Calculated properties

Formula  Space group  Case  experiment  Method  Result
Li₆LaSb₃  R3̄m, rhombohedral  -  -  HSE  formation energy -0.91 eV/atom
CaIn2Sn2  P-3m1  -  -  r²SCAN  resistivity times mean free path, ρλ (along c) 78.56 10⁻¹⁶ Ω m²
(101̄0) Ta₂Nb surface  P3̄m1, trigonal  12.0 Å film  -  PET-MAD-S 1.6 (machine-learned potential)  surface energy 2.87 J/m2
Sr₄Al₅Cd  Amm2, orthorhombic  -  -  HSE  volume 29.9 Å³/atom
Mg₇Ge₂Bi₂  P4̄m2, tetragonal  -  -  Slack's formula on r2SCAN's elastic constants  lattice thermal conductivity at 300 K by Slack's formula 2.1 W/(m K)
(1 0 0) Ca₃Sn₂O₇ surface  Cmc2₁, orthorhombic  -  -  r2SCAN+rVV10  surface semilocal electron affinity 1.66 eV; surface semilocal ionisation energy 5.20 eV
Ti₄NbFe  C2/m, monoclinic  -  -  r²SCAN  states at the Fermi level 0.96 per eV per atom
NiPd₂Cu  Fm3̄m, cubic  -  -  r²SCAN  states at the Fermi level per eV per atom of its element (Ni 3d) 1.99; states at the Fermi level per eV per atom of its element (Pd 4d) 0.51; states at the Fermi level per eV per atom of its element (Cu 3d) 0.20
MgIn₂GeN₄  Pc, monoclinic  -  -  HSE06+D3  formation energy -0.37 eV/atom
stannite Cu2ZnGeSe4  I-42m  -  Cu2ZnGeSe4 (phase not stated): band gap 1.63 eV (direct)  SOGGA  computed band gap 0.00 eV
Mg₄GaSn  P4/mmm, tetragonal  -  -  r²SCAN  bulk modulus 45 GPa
ordered AgGaSe₁.₅S₀.₅  C2, monoclinic  Hᵢ defect  -  HSE  transition level above valence band (+1/-1) 1.51 eV; transition level below conduction band (+1/-1) 0.14 eV